We ran DFT-r2SCAN on gamma'-molybdenum monocarbide (space group #194) and found that its volume of the conventional unit cell (8 atoms) is 81.92 Å³ and its volume per atom is 10.24 Å³. When SnS2 (stannic sulfide) (space group #140) is calculated with r²SCAN0, the conventional cell volume is 268.7 Å³ and the number of atoms in the cell is 12. We ran DFT-r2SCAN on Mg2Zn3Sn6 (space group #63) and found that its volume of the unit cell (44 atoms) is 1061 Å³. When TiNbCo4 (space group Pmma) is calculated with PET-OMat-S (machine-learned potential), the unit-cell volume (12 atoms) is 149.3 Å³ and the volume per atom is 12.44 Å³. We ran DFT-PBEsol on ZrTiO4 (zirconium titanate) (space group #141) and found that its unit cell volume is 292.9 Å³ and its number of atoms in the cell is 24. We ran DFT-PBEsol on Zn2TeS (space group Pmc21) and found that its cell volume is 186.2 Å³, its number of formula units Z is 2 and its volume per atom is 23.27 Å³. When BaY (space group #164) is calculated with HSE03+SOC, the unit cell volume (Z = 2) is 177.8 Å³ and the volume per atom is 44.45 Å³. We ran DFT-r2SCAN on V3NbCo2 (space group #123) (remark: doubtful) and found that its cell volume is 80.01 Å³ and its number of atoms in the cell is 6. We ran MACE-MPA-0 (machine-learned potential) on HfZrCN (space group Pmn21) and found that its cell volume V (Z = 2) is 98.70 Å³. We ran DFT-r2SCAN on Na3Mn4Sb4 (space group #107) and found that its cell volume V is 579.5 Å³ and its number of formula units Z is 2. When BeMnSe2 (space group #122) is calculated with r²SCAN+rVV10, the cell volume is 327.2 Å³ and the number of formula units Z is 4. We ran BLYP on Ca4Al6WO16 (space group #217) and found that its unit cell volume is 858.6 Å³, its number of atoms in the cell is 54 and its volume per atom is 15.90 Å³. We ran r²SCAN+rVV10 on Cs2C14Te3 (space group #2) and found that its volume of the unit cell is 385.3 Å³ and its number of atoms in the cell is 19. We ran optB86b-vdW on YTi3Ge (space group #129) and found that its unit cell volume is 191.8 Å³ and its number of atoms in the cell is 10. When Au3InSn (space group #11) is calculated with DFT-r2SCAN, the volume of the conventional unit cell (Z = 2) is 213.3 Å³ and the volume per atom is 21.33 Å³. We ran DFT-r2SCAN on CaCuNiTe3 (space group #143) and found that its unit cell volume (72 atoms) is 1860 Å³.